First-principles data

We ran r2SCAN+D3(BJ)-ATM on orthorhombic HfTi$_2$SiO$_8$ [Cmm2, No. 35] and found that its unit-cell volume is 244.7 Å³ and its number of atoms in the cell is 24. When antifluorite K$_2$Se is calculated with LAK, the unit-cell volume (12 atoms) is 449.4 Å³ and the volume per atom is 37.45 Å³.